First-principles data

crystal; space group; system; theory; remark; result
Sc₅SbTe₄; I4/m, no. 87; gap: HSE06, wavelength: 277, period: 76, width: 23, height: 114; r2SCAN+rVV10, with independent particles; -; "n (film, λ = 277 nm) 2.49; film k at 277 nm 1.90"
Sc2IrPdGa4; Amm2; -; DFT (r2SCAN); -; formation energy per atom -0.8 eV atom⁻¹
SrZn₂As₂; P-3m1, no. 164; Asᵢ center, at the defect's most favorable μ limit; r2SCAN with HSE06 band edges; further charges may be stable; "formation energy in the +3 charge state with the Fermi level at the valence band maximum 2.89 eV; formation energy in the +2 charge state with the Fermi level at the valence band maximum 2.81 eV; formation energy in the +1 charge state with the Fermi level at the valence band maximum 2.62 eV; formation energy in the 0 charge state with the Fermi level at the valence band maximum 3.24 eV; formation energy in the -1 charge state with the Fermi level at the valence band maximum 3.73 eV; formation energy in the -2 charge state with the Fermi level at the valence band maximum 5.73 eV"
ordered Ta₀.₅Nb₂.₅In; I4/mmm, no. 139; -; DFT (r2SCAN); -; lowest optical-branch frequency at the BZ center (negative for an imaginary mode) 86.42 cm⁻¹